First-principles data

| Crystal | Symmetry | Method | Result |
|---|---|---|---|
| Bi3TeS2 | P-3m1 | vdW-DF-cx | unit cell volume 349.3 Å³; number of formula units Z 2; volume per atom 29.11 Å³ |
| V2CuAu3 | Pm | PET-OMat-S (machine-learned potential) | unit cell volume 93.27 Å³; number of atoms in the cell 6 |